Within DFT-r2SCAN, AlZnIr2Co2Zr2 (P-4m2, no. 115) is found to have a mean Bader charge (Zr) of 1.65 e, a mean Bader charge (Co) of -0.42 e, a mean Bader charge (Ir) of -2.22 e, a mean Bader charge (Zn) of 0.23 e and a mean Bader charge (Al) of 1.76 e.
Within DFT-PBEsol, GaIn4BAs6 (C222, no. 21) is found to have a formation energy of -0.07 eV/atom.
Within DFT (LDA), ordered Mg0.8Hg0.2O (I4/m, no. 87) is found to have a shear modulus (Hill average) of 94.05 GPa, a Young's modulus (Hill average) of 236.0 GPa, an elastic constant C11 of 270.3 GPa, an elastic constant C12 of 101.7 GPa and an elastic constant C13 of 106.2 GPa.
Within r2SCAN+DMFT at 600 K, Ru3Ba2O10 (C2/m, no. 12) is found to have a resistivity's change with a tenth of the assumed scattering rate of 31 % and a paramagnet's electronic thermal conductivity at 600 K by DMFT of 4.8 W/(m K).
Within r2SCAN+rVV10, C12H15Cl3 (P-1, no. 2) is found to have an electrons per atom (filled shells, C 2p) of 3.1, an electrons per atom (filled shells, H 1s) of 0.7, a band centre from the valence band top (filled shells, H 1s) of -5.12 eV, an electrons per atom (filled shells, Cl 3p) of 5.2 and a band centre from the valence band top (filled shells, Cl 3p) of -2.55 eV.
Within r2SCAN+rVV10 with HSE06 band edges, WSe2 on BiOI (remark: this method failed a lab check: barrier for holes) is found to have a hole barrier from the lower sheet into the upper of -1.562 eV.
Within r2SCAN+rVV10, C10H12BrNO3 (P21, no. 4) is found to have an energy above hull of 269 meV/atom, a cohesive energy of 4.69 eV/atom and a density of 1.77 g/cm³.
Within r2SCAN+rVV10 with HSE06 band edges, a lithium-on-calcium substitution in Bi2Ca6AsP (P21/c, no. 14) (Wyckoff position 4e (0.14, 0.04, 0.25), at the chemical potential limit most favorable to the defect) (remark: further charges may be stable) is found to have a formation energy with Fermi level at valence band top (charge 0) of 1.32 eV and a formation energy with Fermi level at valence band top (charge -1) of 1.55 eV.